crystal  space group  method  result
alpha-CrO2H  #160  HSE06+D3  cell volume V (hexagonal axes) 101.6 Å³; number of atoms in the cell 12
Cu4Y3Si4  #71  DFT-r2SCAN  unit-cell volume (Z = 2) 368.3 Å³; volume per atom 16.74 Å³
Pd3PtGe2Si2  #6  DFT-PBEsol  volume of the conventional unit cell 122.4 Å³; number of formula units Z 1
HfSi3C4  P3m1  DFT-PBEsol  volume of the unit cell (Z = 2) 186.7 Å³